Rb2SnI6 (space group P21/c) was studied in r2SCAN+rVV10, where its volume of the unit cell equals 752.8 Å³, its number of atoms in the cell equals 18 and its volume per atom equals 41.82 Å³. Within r2SCAN meta-GGA, the Ta-Nb-Ni compound TaNbNi2 (space group P4/mmm, no. 123) is found to have a volume of the unit cell of 56.11 Å³, a number of atoms in the cell of 4 and a volume per atom of 14.03 Å³. Within GGA-PBEsol, the Nb-Co-Al compound Nb3Co4Al (space group P4/mmm, no. 123) is found to have a volume of the conventional unit cell of 104.4 Å³ and a number of atoms in the cell of 8. Within r2SCAN meta-GGA, Hf3TiN2 (space group C2/m) is found to have a unit cell volume of 175.9 Å³ and a number of atoms in the cell of 12. Within HSE06 hybrid DFT, Ir4SiGe (space group Pmn21, no. 31) is found to have a conventional cell volume (12 atoms) of 164.1 Å³. platinum digermanide (space group Pnnm, no. 58) was studied in DFT-LDA, where its cell volume V equals 102.0 Å³ and its number of formula units Z equals 2. palladium diantimonide (space group C2/c, no. 15) was studied in GGA-PBEsol, where its unit cell volume equals 296.4 Å³ and its number of formula units Z equals 4. Within r2SCAN+rVV10, C20H20Cl2MnN4O2 (space group P-1, no. 2) is found to have a unit cell volume of 475.3 Å³ and a number of atoms in the cell of 49.